DFT results

Ag2HgSnS2TeSe (space group Cm) / GGA-PBEsol / cell volume V 428.3 Å³ / number of formula units Z 2 / volume per atom 26.77 Å³
tetragonal CoFeNi (space group I4mm, tetragonal) / MACE-MPA-0 (machine-learned potential) / cell volume 67.70 Å³ / number of formula units Z 2
Ru2FeSn (space group Fm-3m) / GGA-PBEsol / unit cell volume (16 atoms) 232.4 Å³
tetragonal CuMgBa (space group P4/nmm, tetragonal) / HISS / volume of the unit cell 191.7 Å³ / number of atoms in the cell 6
hexagonal Al₂NbCs₃Ge₃ (space group P-62m, hexagonal) / GGA-PBE / unit cell volume (9 atoms) 318.4 Å³
tetragonal AlCo₃V₂ (space group P4/mmm, tetragonal) / GGA-PBEsol / unit cell volume 69.63 Å³ / number of formula units Z 1
cubic AuPdCa₂ (space group Fm-3m, cubic) / OFR2 / unit cell volume (Z = 4) 352.2 Å³
trigonal Sc₇Ag₃O₁₂ (space group P-31m, trigonal) / r2SCAN+rVV10 / volume of the unit cell (Z = 1) 289.5 Å³